Al7P3As3Sb (R3m) by PET-MAD-S 1.6 (machine-learned potential) -> bulk modulus K 69 GPa
Ba2AuO2Cl (R-3m, rhombohedral) by PBEsol -> computed min. direct gap 2.253 eV